First-principles data

AlCo in Pnma; PET-OMat-S (machine-learned potential); volume: 12.1 Å³ per atom
Heusler MnIr2Al in Fm-3m; HISS; volume: 13.7 Å³ per atom
C11H17F3N2O2 in No. 2; r2SCAN+rVV10; volume: 8.8 Å³ per atom
Ag2NiBr6 in No. 14; r2SCAN+U+rVV10; volume: 26.1 Å³ per atom
Mg4Zn3O7 in I4/mmm, -4.5% biaxial strain in the (001) plane; PBEsol; volume: 9.1 Å³ per atom
Ni5Cu in No. 123; PBEsol; volume: 10.5 Å³ per atom
InNiF6 in No. 148, +3% [0001] uniaxial strain; PET-OMat-S (machine-learned potential); volume: 13.6 Å³ per atom
KTl2TaO4 in No. 8, under biaxial strain of -1% in the (001) plane; SevenNet-0 (machine-learned potential); volume: 21.9 Å³ per atom